{"formula": "Au₃Mo", "sg": "Fm3̄m", "xc": "GGA-PBEsol", "remark": "not the ground state; doubtful", "cell volume (Z = 4) [Å³]": 265.8}
{"formula": "PtSr₂I₂", "sg": "P3̄m1", "xc": "r²SCAN+rVV10", "cell volume (5 atoms) [Å³]": 186.9}
{"formula": "CoMgCr4O8", "sg": "F-43m", "xc": "r²SCAN", "remark": "not the ground state", "cell volume (56 atoms) [Å³]": 583.6, "volume per atom [Å³]": 10.42}
{"formula": "SnIn₂Se₄", "sg": "C2/m", "xc": "r²SCAN+rVV10", "cell volume [Å³]": 377.3, "number of formula units Z": 2}
{"formula": "CSi₃", "sg": "P4̄m2", "xc": "DFT-LDA", "cell volume (4 atoms) [Å³]": 56.82, "volume per atom [Å³]": 14.20}
{"formula": "RbPS₃", "sg": "Immm", "xc": "GGA-PBEsol", "cell volume (Z = 4) [Å³]": 541.3}
{"formula": "Zr3Si2B4", "sg": "Immm", "xc": "GGA-PBE", "cell volume [Å³]": 222.8, "number of formula units Z": 2}
{"formula": "Ga₅P₃AsSb", "sg": "R3m", "xc": "r²SCAN+D4", "cell volume (hexagonal axes, 30 atoms) [Å³]": 662.4}
{"formula": "LiNaH₆Si₄O₁₂", "sg": "Cc", "xc": "GGA-PBEsol", "cell volume [Å³]": 1004, "number of atoms in the cell": 96}
{"formula": "CuGaO2", "sg": "P3m1", "xc": "PBE+D3", "cell volume [Å³]": 49.15, "number of atoms in the cell": 4, "volume per atom [Å³]": 12.29}
{"formula": "Ca2Ag3RuO6", "sg": "C2/m", "xc": "r²SCAN", "cell volume (Z = 2) [Å³]": 357.8}
{"formula": "double perovskite WNiCa₂O₆", "xc": "GGA-PBEsol", "cell volume [Å³]": 224.4, "number of formula units Z": 2}